First-principles data

LiCdCl3 (No. 221)
functional: GGA-PBEsol
volume of the unit cell (5 atoms): 134.1 Å³

SrCaNI (P-3m1)
functional: PET-OMat-S (machine-learned potential)
volume of the unit cell (Z = 2): 201.9 Å³

AlGa3Se2S2Te2 (No. 1)
functional: SevenNet-0 (machine-learned potential)
volume of the unit cell: 286.6 Å³
number of atoms in the cell: 10

HfMoSn2Se8 (No. 12)
functional: r²SCAN+rVV10
volume of the unit cell: 602.2 Å³
number of formula units Z: 2